DFT results

LaRuAsF (space group P4/nmm) was studied in r²SCAN, where its colour CIELAB (L*) equals 74, its colour CIELAB (a*) equals -2, its colour CIELAB (b*) equals 9 and its colour CIELAB (C*) equals 9.
Within r²SCAN, intermetallic VCoRuAl (space group F-43m) is found to have a colour CIELAB (L*) of 82, a colour CIELAB (a*) of -4, a colour CIELAB (b*) of -1 and a colour CIELAB (C*) of 5.
Within r²SCAN, intermetallic NiCu (space group I4_1/amd) is found to have a colour CIELAB (L*) of 84, a colour CIELAB (a*) of 2, a colour CIELAB (b*) of 3 and a colour CIELAB (C*) of 4.
Within r²SCAN, intermetallic Ce2CoRu3 (space group R-3m) is found to have a colour CIELAB (L*) of 84, a colour CIELAB (a*) of -1, a colour CIELAB (b*) of 2 and a colour CIELAB (C*) of 2.